compound	space group	theory	remark	result
TiSi2C3	P3m1, No. 156	r2SCAN	-	conventional cell volume (6 atoms) 67.46 Å³
AlB2-type yttrium diboride	-	PET-MAD-S 1.6 (machine-learned potential)	-	conventional cell volume 36.72 Å³; number of atoms in the cell 3
Ba4Au2BiP (barium gold bismuth phosphide)	Pmmm, No. 47	PET-OMat-S+D3(BJ) (machine-learned potential)	-	conventional cell volume (Z = 1) 260.5 Å³
NiAs-type magnesium telluride	-	OFR2	-	conventional cell volume (Z = 2) 101.9 Å³; volume per atom 25.47 Å³
ScPd5Al intermetallic	P4/mmm, No. 123	r2SCAN	-	conventional cell volume 111.4 Å³; number of formula units Z 1
Hf15Ti4C16As4	P-3m1, No. 164	r2SCAN+rVV10	-	conventional cell volume (Z = 1) 511.7 Å³
La3Zn intermetallic	P4/mmm, No. 123	r2SCAN+D4	-	conventional cell volume 125.2 Å³; number of formula units Z 1; volume per atom 31.31 Å³
RbBr2Cl	P4/mmm, No. 123	PBEsol	-	conventional cell volume 166.7 Å³; number of atoms in the cell 4
La8Zn2In intermetallic	C2/m, No. 12	r2SCAN	-	conventional cell volume 699.2 Å³; number of atoms in the cell 22; volume per atom 31.78 Å³
MoI2 (molybdenum diiodide)	Cmce, No. 64	RPBE	it relaxed far from the starting structure	conventional cell volume 3360 Å³; number of formula units Z 24
TaNi2Zn intermetallic	P4/mmm, No. 123	r2SCAN	-	conventional cell volume (4 atoms) 51.23 Å³; volume per atom 12.81 Å³
ZrS	P4/nmm	r2SCAN	-	conventional cell volume (Z = 2) 72.03 Å³
KRuH3	P63/mmc	r2SCAN	-	conventional cell volume (10 atoms) 138.2 Å³
BaCaMo2O8 (barium calcium molybdenum oxide)	I-4, No. 82	PET-OMAD-S (machine-learned potential)	-	conventional cell volume 350.9 Å³; number of formula units Z 2; volume per atom 14.62 Å³
NaLiHg2	P4/mmm	r2SCAN	-	conventional cell volume 85.36 Å³; number of formula units Z 1
Na2TlTaTe4	I-42m	r2SCAN+rVV10	-	conventional cell volume (Z = 2) 525.1 Å³